YSc2Fe (P4/mmm) by DFT-r2SCAN → avg. spin mag. moment per Fe integration sphere 2.23 μB
Co2Mg2Sc7 (Imm2, no. 44) by DFT-r2SCAN → avg. spin mag. moment per Co integration sphere 0.89 μB
AlMnHf (Imma, no. 74) by DFT-r2SCAN (remark: With all its spins parallel, the crystal lies 8.7 meV per spin above this order in r2SCAN, which is far less than in the model. So its spins don't follow the model, and none of these values can be relied on) → avg. spin mag. moment per Mn integration sphere 3.24 μB
Rh2CrO6 (P42/mnm, no. 136) by DFT-r2SCAN → avg. spin mag. moment per Cr integration sphere 1.76 μB